Simulation summary

Within DFT-PBE, HfVN2 (P4/mmm) is found to have a unit cell volume (4 atoms) of 42.29 Å³.
Within DFT-r2SCAN, the zinc selenide ZnSe (P6_3/mmc, hexagonal) is found to have a unit cell volume of 75.84 Å³ and a number of atoms in the cell of 4.
Within SOGGA11, Zr3SiP (Cmcm, orthorhombic) is found to have a unit cell volume of 407.5 Å³ and a number of atoms in the cell of 20.
Si13C (Imm2, orthorhombic) was studied in DFT-r2SCAN, where its unit cell volume (Z = 2) equals 517.9 Å³ and its volume per atom equals 18.50 Å³.
Within BLYP, B2 LuIr is found to have a conventional cell volume (2 atoms) of 39.68 Å³ and a volume per atom of 19.84 Å³.
Within DFT-r2SCAN, CoZn2 intermetallic (I4/mmm, tetragonal) is found to have a volume of the unit cell of 90.30 Å³, a number of formula units Z of 2 and a volume per atom of 15.05 Å³.
Within MACE-MPA-0 (machine-learned potential), HfZr2SiO8 (Amm2, orthorhombic) is found to have a unit cell volume of 268.1 Å³ and a number of atoms in the cell of 24.
SrCd6Zn2Ag2 intermetallic (Amm2, orthorhombic) was studied in DFT-HSE06, where its unit cell volume (Z = 2) equals 492.4 Å³ and its volume per atom equals 22.38 Å³.
rock-salt LaSb (Fm-3m, cubic) was studied in revPBE, where its volume of the conventional unit cell equals 286.7 Å³ and its number of atoms in the cell equals 8.
CoPt3Ni3 intermetallic (Imm2, orthorhombic) was studied in PET-OMat-S (machine-learned potential), where its unit cell volume equals 182.8 Å³ and its number of atoms in the cell equals 14.
MgZr2 (Cmcm) was studied in DFT-r2SCAN, where its cell volume V (12 atoms) equals 276.8 Å³.
Within PET-OMat-S (machine-learned potential), YSc3In2N6 (P3m1) is found to have a unit cell volume (Z = 1) of 150.5 Å³.
Within DFT-r2SCAN, Pd6Pt3Cu (P21/m) is found to have a cell volume V of 294.0 Å³ and a number of atoms in the cell of 20.
Er2CF2 (P-3m1, trigonal) was studied in DFT-r2SCAN, where its cell volume V equals 72.08 Å³ and its number of formula units Z equals 1.
PtRh2CoAl4 (C2/m) was studied in DFT-PBEsol, where its volume of the conventional unit cell equals 208.4 Å³ and its number of atoms in the cell equals 16.
Within DFT-r2SCAN, Mg3Y3Pd2Au intermetallic (P-62m, hexagonal) is found to have a cell volume of 197.7 Å³, a number of atoms in the cell of 9 and a volume per atom of 21.97 Å³.
Sc4RuPd2Zn intermetallic (R-3m, rhombohedral) was studied in DFT-PBEsol, where its unit cell volume (hexagonal axes, Z = 3) equals 411.8 Å³.
Within optB86b-vdW, Heusler Rh2MnGe (Fm-3m, cubic) is found to have a cell volume V of 218.2 Å³ and a number of atoms in the cell of 16.
Within Stillinger-Weber (force field), Cd2Zn5STe6 (R3m) is found to have a unit cell volume (hexagonal axes) of 1193 Å³, a number of formula units Z of 3 and a volume per atom of 28.42 Å³.
the silver indium iodide AgIn4I5 (R-3m, rhombohedral) was studied in DFT-r2SCAN, where its volume of the conventional unit cell (hexagonal axes, Z = 3) equals 1170 Å³ and its volume per atom equals 38.99 Å³.
Within DFT-r2SCAN, the lithium magnesium iridium chloride LiMgIrCl6 (P-31c, trigonal) is found to have a unit cell volume of 380.5 Å³ and a number of atoms in the cell of 18.
Th3Pt4Sb4 (I-42m) was studied in r2SCAN+rVV10, where its volume of the conventional unit cell (Z = 2) equals 600.6 Å³.
Within r2SCAN+D3(BJ)-ATM, Ga4SeS3 (C2/m, monoclinic) is found to have a unit cell volume of 722.4 Å³ and a number of formula units Z of 4.
CaPd7 intermetallic (Fm-3m, cubic) was studied in DFT-r2SCAN, where its cell volume equals 505.0 Å³ and its number of formula units Z equals 4.